First-principles data

Calculations on KCu$_{2}$TcBr$_{8}$ (P$\bar{1}$, triclinic) with r2SCAN+U+rVV10 yield a calculated smallest direct band-gap energy E$_{g}$,dir of 0.29 eV.
Calculations on Sr$_{2}$Co$_{2}$GaGe (P4mm, tetragonal) (lattice parameters set to Sr$_{2}$Ir$_{2}$GaGe values) with GGA-PBEsol (remark: without LO-TO splitting) yield an ω$_{max}$(Γ) of 246 cm⁻¹.
Calculations on Ti$_{2}$PtPdGa$_{2}$ (P$\bar{6}$m2, hexagonal) with r²SCAN yield a ρ$_{0}$ × λ (∥ c) of 4.784 10⁻¹⁶ Ω m².
Calculations on Pb$_{2}$BeSSe$_{2}$ (I4mm, tetragonal) with r²SCAN yield a volume of 25.0 Å³/atom.
Calculations on Ga$_{2}$Al$_{5}$N$_{4}$Bi$_{3}$ (R3m, rhombohedral) with optB88-vdW (remark: doubtful: it includes the strain energy of another functional's geometry) yield an enthalpy of formation of -0.58 eV per atom.
With DFT-LDA, we obtain for ordered In$_{0.5}$Ga$_{0.5}$As (Cm, monoclinic) (under biaxial strain of -0.75% in the (001) plane) a strain energy per atom of 1.000 meV per atom and an average of the two in-plane principal stresses (tension taken as positive) of -0.868 GPa.
Calculations on C$_{4}$H$_{16}$Cl$_{2}$CuN$_{4}$O$_{8}$ (P$\bar{1}$, triclinic) with r2SCAN+rVV10 shifted to the HSE06 gap yield a refractive index n at 55° from [010] (λ = 589 nm) of 1.57, a refractive index at 589 nm for light polarized at 33° to a of 1.58 and a n (λ = 589 nm, E at 51° to c) of 1.60.
With r²SCAN, we obtain for BaS$_{3}$O$_{9}$ (P2$_{1}$, monoclinic) an electronic part of the relative permittivity (ε$_{el}$) of 2.44, a lattice contribution to the permittivity ε$_{latt}$ of 3.94, a refractive index of 1.56, a Δn of 0.056, a below-gap reflectance of 0.048 and a clamped-ion polarisability of 15.9 Å³ per formula unit.